Simulation summary

Zr2Co2Al (010) surface (space group Immm, orthorhombic), 15.6 Å thick film / DFT (LDA) / work function: 4.46 eV